First-principles data

Q: What does r²SCAN+rVV10 shifted to the HSE06 gap give for Cs2CeIn2As4 [C2/m, No. 12]?
A: The refractive index at 589 nm (nearly perpendicular to the ab plane) is 3.07, the refractive index at 589 nm (along b) is 3.52 and the refractive index at 589 nm (at 3° from a) is 3.82.

Task: estimate the r²SCAN shifted to the HSE06 gap result for YCuSe2 [P3m1, No. 156].
Answer: refractive index at 589 nm (across c) 3.15 and refractive index at 589 nm (along c) 3.13

Q: What does r²SCAN shifted to the HSE06 gap give for Sr4MnN4 [P-1, No. 2]?
A: The refractive index at 589 nm (at 43° from a) is 2.21, the refractive index at 589 nm (at 47° from a) is 2.58 and the refractive index at 589 nm (at 32° from c) is 2.68.

Task: estimate the r²SCAN+rVV10 shifted to the HSE06 gap result for C9H15NO2 [P1].
Answer: refractive index at 589 nm (at 35° from c) 1.53, refractive index at 589 nm (at 48° from b) 1.63 and refractive index at 589 nm (at 47° from b) 1.65

Task: estimate the r²SCAN+U+rVV10 shifted to the HSE06 gap result for manganese(IV) carbonate (Mn(CO3)2) [R-3, No. 148].
Answer: refractive index at 589 nm (across c) 2.52 and refractive index at 589 nm (along c) 1.94

Q: What does r²SCAN+rVV10 shifted to the HSE06 gap give for C5H3NI2 [Fmm2, No. 42]?
A: The refractive index at 589 nm (along a) is 1.72, the refractive index at 589 nm (along b) is 2.26 and the refractive index at 589 nm (along c) is 2.07.

Task: estimate the r²SCAN+U shifted to the HSE06 gap result for CsMnPO3F3 [C222_1, No. 20].
Answer: refractive index at 589 nm (along a) 1.65, refractive index at 589 nm (along b) 1.61 and refractive index at 589 nm (along c) 1.61

Task: estimate the r²SCAN shifted to the HSE06 gap result for CuScSnS3 [Pnma, No. 62].
Answer: refractive index at 589 nm (along a) 3.10, refractive index at 589 nm (along b) 3.15 and refractive index at 589 nm (along c) 3.26

Task: estimate the r²SCAN shifted to the HSE06 gap result for KHoMo2O8 [Pbcn, No. 60].
Answer: refractive index at 589 nm (along a) 2.00, refractive index at 589 nm (along b) 2.00 and refractive index at 589 nm (along c) 1.98

Task: estimate the r²SCAN shifted to the HSE06 gap result for CaZr2TeO8 [Cmmm, No. 65].
Answer: refractive index at 589 nm (along a) 1.98, refractive index at 589 nm (along b) 1.94 and refractive index at 589 nm (along c) 2.05

Task: estimate the r²SCAN shifted to the HSE06 gap result for TlYV2O8 [I-4m2].
Answer: refractive index at 589 nm (across c) 2.19 and refractive index at 589 nm (along c) 2.34

Task: estimate the r²SCAN shifted to the HSE06 gap+SOC result for KTlPb2Br6 [R3, No. 146].
Answer: refractive index at 589 nm (across c) 2.39 and refractive index at 589 nm (along c) 2.32

Q: What does r²SCAN shifted to the HSE06 gap give for CsKNi(CN)4 [C2/c]?
A: The refractive index at 589 nm (at 11° from a) is 1.50, the refractive index at 589 nm (along b) is 1.73 and the refractive index at 589 nm (at 23° from c) is 1.75.

Q: What does r²SCAN+rVV10 shifted to the HSE06 gap give for Cd(BF4)I [C2/m]?
A: The refractive index at 589 nm (along b) is 1.59, the refractive index at 589 nm (at 52° from a) is 1.73 and the refractive index at 589 nm (at 19° from c) is 1.85.

Q: What does r²SCAN shifted to the HSE06 gap give for lithium zirconium nitride (Li2ZrN2) [P-3m1, No. 164]?
A: The refractive index at 589 nm (across c) is 2.79 and the refractive index at 589 nm (along c) is 2.45.

Q: What does r²SCAN shifted to the HSE06 gap give for K3BS3O12 [Ibca, No. 73]?
A: The refractive index at 589 nm (along a) is 1.53, the refractive index at 589 nm (along b) is 1.53 and the refractive index at 589 nm (along c) is 1.52.

Q: What does r²SCAN+rVV10 shifted to the HSE06 gap give for Mo2Sb2O11 [R-3m, No. 166]?
A: The refractive index at 589 nm (across c) is 1.98 and the refractive index at 589 nm (along c) is 2.02.

Task: estimate the r²SCAN+rVV10 shifted to the HSE06 gap result for C28H24O4 [P-1].
Answer: refractive index at 589 nm (at 41° from b) 1.69, refractive index at 589 nm (at 32° from c) 1.91 and refractive index at 589 nm (at 55° from a) 2.21

Task: estimate the r²SCAN shifted to the HSE06 gap result for Ba2Pt3O8 [R-3m, No. 166].
Answer: refractive index at 589 nm (across c) 2.45 and refractive index at 589 nm (along c) 2.12

Task: estimate the r²SCAN+rVV10 shifted to the HSE06 gap result for K2HfSnS4 [P2/m, No. 10].
Answer: refractive index at 589 nm (perpendicular to the ab plane) 2.47, refractive index at 589 nm (along b) 3.14 and refractive index at 589 nm (along a) 4.34

Task: estimate the r²SCAN shifted to the HSE06 gap result for Rb2NaInO3 [Cmme, No. 67].
Answer: refractive index at 589 nm (along a) 1.79, refractive index at 589 nm (along b) 1.82 and refractive index at 589 nm (along c) 1.80

Q: What does r²SCAN+U shifted to the HSE06 gap give for Sr2CeUO6 [P2_1/c, No. 14]?
A: The refractive index at 589 nm (nearly perpendicular to the ab plane) is 1.94, the refractive index at 589 nm (along b) is 1.95 and the refractive index at 589 nm (at 4° from a) is 1.96.

Q: What does r²SCAN shifted to the HSE06 gap give for Sr3(Se2O5)(SeO3)Cl2 [Pnma, No. 62]?
A: The refractive index at 589 nm (along a) is 1.83, the refractive index at 589 nm (along b) is 1.89 and the refractive index at 589 nm (along c) is 1.81.

As measured, Li2GeO3 (Cmc21) has a refractive index of 1.73 (orthorhombic, at 589 nm) and a refractive index of 1.73 (orthorhombic, at 589 nm, single value).
Task: estimate the r²SCAN shifted to the HSE06 gap result for lithium metagermanate (Li2GeO3) [Cmc2_1, No. 36].
Answer: refractive index at 589 nm (along a) 1.71, refractive index at 589 nm (along b) 1.68 and refractive index at 589 nm (along c) 1.69

Q: What does r²SCAN shifted to the HSE06 gap give for NaMg2(SeO3)2(OH) [Pnma, No. 62]?
A: The refractive index at 589 nm (along a) is 1.73, the refractive index at 589 nm (along b) is 1.77 and the refractive index at 589 nm (along c) is 1.70.

Experiment gives KHCO3 (P21/c) a refractive index of 1.482 (monoclinic, at 589 nm).
Task: estimate the r²SCAN+rVV10 shifted to the HSE06 gap result for KHCO3 [P21/c].
Answer: refractive index at 589 nm (at 32° from a) 1.41, refractive index at 589 nm (along b) 1.55 and refractive index at 589 nm (at 17° from c) 1.63

Measurements on Gd4GeO8 (phase not stated) find a refractive index of 1.975.
Task: estimate the r²SCAN shifted to the HSE06 gap result for Gd4GeO8 [Pnma, No. 62].
Answer: refractive index at 589 nm (along a) 1.98, refractive index at 589 nm (along b) 1.97 and refractive index at 589 nm (along c) 2.01

Q: What does r²SCAN+rVV10 shifted to the HSE06 gap give for FrAg2CuSe2 [C2/m, No. 12]?
A: The refractive index at 589 nm (perpendicular to the ab plane) is 2.29, the refractive index at 589 nm (along b) is 2.46 and the refractive index at 589 nm (along a) is 2.51.

Task: estimate the r²SCAN+U+rVV10 shifted to the HSE06 gap result for MnAl2I8 [C2/m, No. 12].
Answer: refractive index at 589 nm (along b) 2.06, refractive index at 589 nm (at 18° from a) 2.12 and refractive index at 589 nm (at 16° from c) 2.14

Task: estimate the r²SCAN+rVV10 shifted to the HSE06 gap result for Tl3Tb2DyTe6 [C2/m, No. 12].
Answer: refractive index at 589 nm (along b) 3.50, refractive index at 589 nm (along a) 3.50 and refractive index at 589 nm (perpendicular to the ab plane) 3.57

Task: estimate the r²SCAN+rVV10 shifted to the HSE06 gap result for Ba5Cd2Sb4O2 [C2/m, No. 12].
Answer: refractive index at 589 nm (at 23° from c) 3.69, refractive index at 589 nm (along b) 3.65 and refractive index at 589 nm (at 20° from a) 3.77

Task: estimate the r²SCAN shifted to the HSE06 gap result for Al4GeS7 [Pmn2_1, No. 31].
Answer: refractive index at 589 nm (along a) 2.29, refractive index at 589 nm (along b) 2.28 and refractive index at 589 nm (along c) 2.24